r2SCAN gives Ba2PbO3 in P-1 (at 300 K) a κ_L,a of 1.7 W m⁻¹ K⁻¹, a lattice thermal conductivity κ_l in the b direction of 2.1 W m⁻¹ K⁻¹ and a phonon thermal conductivity parallel to c of 1.9 W m⁻¹ K⁻¹.

r2SCAN predicts that Sr2TiO3F2 in P4/nmm (at 300 K) has a κ_L,a of 4.3 W m⁻¹ K⁻¹, a lattice thermal conductivity κ_l in the b direction of 4.3 W m⁻¹ K⁻¹ and a phonon thermal conductivity parallel to c of 1.5 W m⁻¹ K⁻¹.

r2SCAN predicts that RbLiS in P4/nmm (at 300 K) has a phonon thermal conductivity (κ_ph) of 2.5 W m⁻¹ K⁻¹, a κ_lat without phonon-isotope scattering of 2.5 W m⁻¹ K⁻¹, a phonon thermal conductivity for a grain size of 100 nm of 1.7 W m⁻¹ K⁻¹, a phonon thermal diffusivity D_ph of 1.5 mm²/s, a C_V/V of 1.61 MJ/(m³ K) and a heat-capacity-weighted anharmonic phonon linewidth as a percentage of frequency of 4.5.

r2SCAN predicts that Ba3Sn2O7 in I4/mmm (at 600 K) has a κ_L,a of 3.1 W m⁻¹ K⁻¹, a lattice thermal conductivity κ_l in the b direction of 3.1 W m⁻¹ K⁻¹ and a phonon thermal conductivity parallel to c of 1.8 W m⁻¹ K⁻¹.

r2SCAN+U gives CaNiP2O7 in P-1 (at 600 K) a phonon thermal conductivity (κ_ph) of 2.1 W m⁻¹ K⁻¹, a κ_lat without phonon-isotope scattering of 2.1 W m⁻¹ K⁻¹, a phonon thermal conductivity for a grain size of 100 nm of 1.9 W m⁻¹ K⁻¹, a phonon thermal diffusivity D_ph of 0.66 mm²/s, a C_V/V of 3.17 MJ/(m³ K) and a heat-capacity-weighted anharmonic phonon linewidth as a percentage of frequency of 4.3.

r2SCAN gives LiGaRh4O8 in F-43m (at 600 K) a phonon thermal conductivity (κ_ph) of 22 W m⁻¹ K⁻¹, a κ_lat without phonon-isotope scattering of 22 W m⁻¹ K⁻¹, a phonon thermal conductivity for a grain size of 100 nm of 11 W m⁻¹ K⁻¹, a phonon thermal diffusivity D_ph of 6.3 mm²/s, a C_V/V of 3.50 MJ/(m³ K) and a heat-capacity-weighted anharmonic phonon linewidth as a percentage of frequency of 1.6.

r2SCAN predicts that CaCl2-type PtO2 (at 300 K) has a phonon thermal conductivity (κ_ph) of 120 W m⁻¹ K⁻¹, a κ_lat without phonon-isotope scattering of 130 W m⁻¹ K⁻¹, a phonon thermal conductivity for a grain size of 100 nm of 46 W m⁻¹ K⁻¹, a phonon thermal diffusivity D_ph of 46 mm²/s, a C_V/V of 2.71 MJ/(m³ K) and a heat-capacity-weighted anharmonic phonon linewidth as a percentage of frequency of 0.27.

r2SCAN predicts that RbHB2P2O9 in P21/c (at 300 K) has a lattice thermal conductivity κ_l in the b direction of 1.2 W m⁻¹ K⁻¹ and a phonon thermal conductivity parallel to c of 1.3 W m⁻¹ K⁻¹.

r2SCAN+rVV10 predicts that In3PS3 in Pmn21 (at 600 K) has a phonon thermal conductivity (κ_ph) of 1.3 W m⁻¹ K⁻¹, a κ_lat without phonon-isotope scattering of 1.3 W m⁻¹ K⁻¹, a phonon thermal conductivity for a grain size of 100 nm of 1.1 W m⁻¹ K⁻¹, a phonon thermal diffusivity D_ph of 0.86 mm²/s, a C_V/V of 1.54 MJ/(m³ K) and a heat-capacity-weighted anharmonic phonon linewidth as a percentage of frequency of 5.3.

r2SCAN+rVV10 gives Ga2TeS4 in I4/m (at 600 K) a phonon thermal conductivity (κ_ph) of 3.1 W m⁻¹ K⁻¹, a κ_lat without phonon-isotope scattering of 3.1 W m⁻¹ K⁻¹, a phonon thermal conductivity for a grain size of 100 nm of 2.2 W m⁻¹ K⁻¹, a phonon thermal diffusivity D_ph of 1.8 mm²/s, a C_V/V of 1.75 MJ/(m³ K) and a heat-capacity-weighted anharmonic phonon linewidth as a percentage of frequency of 3.9.

r2SCAN gives Sr2ZnZrS5 in Cmc21 (at 300 K) a phonon thermal conductivity (κ_ph) of 1.4 W m⁻¹ K⁻¹, a κ_lat without phonon-isotope scattering of 1.4 W m⁻¹ K⁻¹, a phonon thermal conductivity for a grain size of 100 nm of 1.1 W m⁻¹ K⁻¹, a phonon thermal diffusivity D_ph of 0.82 mm²/s, a C_V/V of 1.67 MJ/(m³ K) and a heat-capacity-weighted anharmonic phonon linewidth as a percentage of frequency of 4.2.

r2SCAN predicts that AgZn2AlO4 in I-42m (at 300 K) has a κ_L,a of 4.5 W m⁻¹ K⁻¹, a lattice thermal conductivity κ_l in the b direction of 4.5 W m⁻¹ K⁻¹ and a phonon thermal conductivity parallel to c of 3.7 W m⁻¹ K⁻¹.